DFT results

r2SCAN+U run on Cu2NiSiO5 in C2/m finished: heat capacity C_v at 50 K = 21.6 J/(mol K), heat capacity C_v at 100 K = 64.8 J/(mol K), heat capacity C_v at 200 K = 126.9 J/(mol K), heat capacity C_v at 298 K = 162.0 J/(mol K), heat capacity C_v at 600 K = 203.4 J/(mol K), heat capacity C_v at 1000 K = 216.0 J/(mol K)
r2SCAN+rVV10 run on amorphous Si75Ba25 oxynitride with 51% N (remark: a learned potential made the glass) finished: S_vib at T = 300 K = 1.92 k_B per atom, zero-point energy per atom = 95.1 meV/atom
r²SCAN run on FeNiP in P-62m finished: ΔE_hull = 52 meV/atom, cohesive energy (E_coh) = 4.62 eV atom⁻¹, electronic density of states at the Fermi level N(E_F) = 0.49 per eV per atom, band value of the electronic specific heat coefficient = 3.48 mJ/(mol K²), D_calc = 7.35 g/cm^3
r²SCAN run on SrPdZn in Pnma finished: heat capacity C_v at 50 K = 37.5 J/(mol K), heat capacity C_v at 100 K = 61.2 J/(mol K), heat capacity C_v at 200 K = 71.1 J/(mol K), heat capacity C_v at 298 K = 73.2 J/(mol K), heat capacity C_v at 600 K = 74.4 J/(mol K), heat capacity C_v at 1000 K = 74.7 J/(mol K)
PBEsol+DMFT run on Ir3Rh2 in I4/mmm finished: electronic specific heat coefficient C_el/T = 14.405 mJ/(mol K²)
PET-OMAD-S (machine-learned potential) run on half-Heusler TaIrGe finished: min. optical phonon freq. at Γ (imag. as negative) = 176.2 1/cm, α_V/3 (300 K) = 4.252 10⁻⁶/K, Grüneisen parameter at 300 K = 1.232, Cp (300 K) = 71.43 J/(mol K), standard entropy at 298.15 K = 103.59 J/(mol K)
PBEsol+DMFT run on LaCoGe in P4/nmm finished: electronic specific heat coefficient C_el/T = 13.692 mJ/(mol K²)
r²SCAN run on CaIr2ZnSi in P4/nmm finished: ΔE_hull = 0.0 meV/atom, cohesive energy (E_coh) = 5.28 eV atom⁻¹, electronic density of states at the Fermi level N(E_F) = 0.23 per eV per atom, band value of the electronic specific heat coefficient = 2.70 mJ/(mol K²), D_calc = 10.08 g/cm^3, spin-orbit-corrected formation energy per atom = -0.762 eV atom⁻¹